| formula | symmetry | case | measured | functional | result |
|---|---|---|---|---|---|
| orthorhombic HgAgSI | Pmc2₁ | - | HgAgSI (high-temperature orthorhombic): density = 6.67 g/cm³ (directly measured density) | r2SCAN+rVV10 | mass per unit volume 6.64 g/cm^3; cohesive energy 2.37 eV/atom |
| tetragonal AlOs₂Si | P4/mmm | - | - | r2SCAN | mass per unit volume 13.92 g/cm^3; cohesive energy 6.58 eV/atom; electronic DOS g(EF) 0.44 per eV per atom |
| rhombohedral GeSb₂STe₃ | R3m | sheet, number of layers: 2 | - | HSE06 | calculated E_gap 0.29 eV |
| rhombohedral In₂AgS₃Cl | R3̄m | - | - | DD-r2SCANH with spin-orbit coupling | calculated E_gap 2.41 eV |
| LiIr2Ga | Fm-3m | - | - | PBE | mass per unit volume 14.47 g/cm^3; E_compound − E_competing phases 37 meV/atom; cohesive energy 5.02 eV/atom; electronic DOS g(EF) 0.82 per eV per atom |
| rhombohedral BiPb₃Rb₃ | R3c | - | - | r2SCAN | mass per unit volume 5.51 g/cm^3; E_compound − E_competing phases 43 meV/atom; cohesive energy 2.20 eV/atom |
| tetragonal LiNa₄F₅ | I4/mmm | - | - | r2SCAN | clamped-ion permittivity ε∞ computed with the r2SCAN functional 1.84 |
| tetragonal VCu₂LiS₄ | P4̄2m | - | - | r2SCAN | calculated E_gap 1.09 eV |